| Crystal | Symmetry | Theory | Shear modulus (Hill average) [GPa] | Young's modulus (Hill average) [GPa] | Poisson's ratio (Hill average) | Longitudinal speed of sound in a polycrystal [km/s] | Transverse speed of sound in a polycrystal [km/s] | Elastic Debye temperature [K] |
|---|---|---|---|---|---|---|---|---|
| SnSi4O9 | C2 | MACE-MPA-0 (machine-learned potential) | 55.06 | 141.6 | 0.286 | 6.887 | 3.769 | 554.7 |